Crystal  Symmetry  Theory  Result
Cu₃SnS₄  I4̄2m  r²SCAN  mean Bader charge (Cu) 0.59 e; mean Bader charge (Sn) 1.51 e; mean Bader charge (S) -0.82 e
K₂NaO(NO₂)  I4cm  r²SCAN  mean Bader charge (K) 0.82 e; mean Bader charge (Na) 0.85 e; mean Bader charge (N) 0.42 e; mean Bader charge (O) -0.97 e
Mg₂PdAu₂  C2/m  r²SCAN  mean Bader charge (Mg) 1.61 e; mean Bader charge (Pd) -0.91 e; mean Bader charge (Au) -1.15 e
Ir₅Zn₂GeB₂  P4/mbm  r²SCAN  mean Bader charge (Ir) -0.54 e; mean Bader charge (Zn) 0.82 e; mean Bader charge (Ge) 0.61 e; mean Bader charge (B) 0.21 e
FeNi₁₂Sn₃  P4/mmm  r²SCAN  mean Bader charge (Fe) 0.54 e; mean Bader charge (Ni) -0.19 e; mean Bader charge (Sn) 0.57 e
Rb2Cu2PuS4  C2/m  r²SCAN  mean Bader charge (Rb) 0.81 e; mean Bader charge (Cu) 0.49 e; mean Bader charge (Pu) 1.89 e; mean Bader charge (S) -1.12 e
Y2AgO4  I4/mmm  r²SCAN  mean Bader charge (Ag) 0.86 e; mean Bader charge (Y) 2.23 e; mean Bader charge (O) -1.33 e
Li₃PmHo₂Te₆  C2/m  r2SCAN+rVV10  mean Bader charge (Li) 0.91 e; mean Bader charge (Pm) 1.75 e; mean Bader charge (Ho) 1.78 e; mean Bader charge (Te) -1.34 e
Y₃FeAg  P2₁/m  r²SCAN  mean Bader charge (Y) 1.25 e; mean Bader charge (Fe) -1.67 e; mean Bader charge (Ag) -2.08 e
Hf2Rh  I4/mmm  r²SCAN  mean Bader charge (Rh) -1.62 e
La₃MgPt  C2/m  r²SCAN  mean Bader charge (La) 0.91 e; mean Bader charge (Mg) -0.74 e; mean Bader charge (Pt) -1.98 e
Zr₆SnO₂F₂₂  P6₃mc  r²SCAN  mean Bader charge (Zr) 2.89 e; mean Bader charge (Sn) 1.71 e; mean Bader charge (O) -1.26 e; mean Bader charge (F) -0.75 e